Simulation summary

SrNiO3 (Pnma, orthorhombic) by r2SCAN+rVV10 => magnetic moment 0.00 μB/formula unit
tetragonal Heusler FeRh2Sb by DFT-PBEsol => magnetic moment 3.30 μB/formula unit
Sr3MgZn7 (Cmcm) by DFT-r2SCAN => net magnetic moment 0.00 μB/formula unit
CaAl2Si2 (P-3m1) by DFT-PBE => magnetic moment per formula unit 0.00 μB
Tl2CdO2 (P-3m1, trigonal) by r2SCAN+rVV10 => magnetic moment per formula unit 0.00 μB
K3FeSe3 (P2_1/c, monoclinic) by r2SCAN+rVV10 => total magnetic moment 0.00 μB per formula unit
Ti2TaNbO8 (Immm, orthorhombic) by DFT-PBEsol (remark: another spin order may be lower) => net magnetic moment 0.91 μB per formula unit
ScAlB2O6 (C2/c, monoclinic) by DFT-r2SCAN => net moment 0.00 μB/formula unit
DyPd2Ga3 (P6/mmm, hexagonal) by DFT-r2SCAN (remark: 4f moments left out) => total spin moment per formula unit 0.00 μB
RbCuO2 (Pmmm, orthorhombic) by r2SCAN+U => net moment 0.00 μB/formula unit
Li2MoF6 (P312) by MS-B86bl (remark: another spin order may be lower) => total spin moment 2.00 μB per formula unit
CrMoF7 (C222_1, orthorhombic) by r2SCAN+U+rVV10 => net moment per formula unit 0.00 μB
CaGaSbO (R3m) by r2SCAN+rVV10 => total spin moment per formula unit 0.00 μB
ReW3Se4Te4 (P3m1) by optB86b-vdW (remark: another spin order may be lower) => total magnetic moment per formula unit 0.56 μB
CoFeAs (P4/nmm, tetragonal) by DFT (LDA) => total magnetic moment per formula unit 2.17 μB
PNF2 (Cmc2_1, orthorhombic) by r2SCAN+rVV10 => total magnetic moment per formula unit 0.00 μB